formula, space group, method, remark, result
BaSc(BO3)(CO3), R3c, r2SCAN meta-GGA, -, "cell volume (hexagonal axes, Z = 6) 774.6 Å³"
M-YTaO4, C2/c, SevenNet-l3i5+D3(BJ) (machine-learned potential), -, cell volume (24 atoms) 297.3 Å³
NaCaLuH6, "P-6, No. 174", mBEEF, -, conventional cell volume (Z = 1) 99.05 Å³; volume per atom 11.01 Å³
FeMo, "P4/nmm, No. 129", r2SCAN meta-GGA, not the ground state, conventional cell volume (4 atoms) 55.34 Å³